{"formula": "NaNbS6", "sg": "Cc", "xc": "DFT-r2SCAN", "splitting of the top two valence bands [eV]": 0.04}
{"formula": "C6H5BrN2O", "sg": "P2_1/c", "xc": "r²SCAN+rVV10", "splitting of the top two valence bands [eV]": 0.04}
{"formula": "Bi4V2O11", "sg": "P1", "xc": "DFT-r2SCAN", "splitting of the top two valence bands [eV]": 0.14}
{"formula": "Pt2In14Ga3O8F15", "sg": "R-3", "xc": "DFT-r2SCAN", "splitting of the top two valence bands [eV]": 0.00}
{"formula": "Cs2K2OBr2", "sg": "I4/mmm", "xc": "r²SCAN+rVV10", "splitting of the top two valence bands [eV]": 0.00}
{"formula": "CsMoSbO6", "sg": "Ima2", "xc": "DFT-r2SCAN", "splitting of the top two valence bands [eV]": 0.05}
{"formula": "CsB3H8", "sg": "Cmcm", "xc": "DFT-r2SCAN", "splitting of the top two valence bands [eV]": 0.00}
{"formula": "C14H13N3O7", "sg": "P-1", "xc": "r²SCAN+rVV10", "splitting of the top two valence bands [eV]": 0.02}
{"formula": "Tl6Br3ClF2", "sg": "C2/m", "xc": "r²SCAN+rVV10", "splitting of the top two valence bands [eV]": 0.76}
{"formula": "Cs4BaP6O18", "sg": "P31c", "xc": "DFT-r2SCAN", "splitting of the top two valence bands [eV]": 0.00}
{"formula": "Sn2ICl3", "sg": "C2/m", "xc": "r²SCAN+rVV10", "splitting of the top two valence bands [eV]": 0.02}
{"formula": "RbK2HoV2O8", "sg": "P-3m1", "xc": "DFT-r2SCAN", "splitting of the top two valence bands [eV]": 0.00}
{"formula": "SrAgBeF5", "sg": "Cmcm", "xc": "DFT-r2SCAN", "splitting of the top two valence bands [eV]": 0.35}
{"formula": "Rb4Mg2PbSn", "sg": "Amm2", "xc": "DFT-r2SCAN", "splitting of the top two valence bands [eV]": 0.19}
{"formula": "LiSrTeI", "sg": "R-3m", "xc": "r²SCAN+rVV10", "splitting of the top two valence bands [eV]": 0.00}
{"formula": "InS", "sg": "Immm", "xc": "r²SCAN+rVV10", "splitting of the top two valence bands [eV]": 0.61}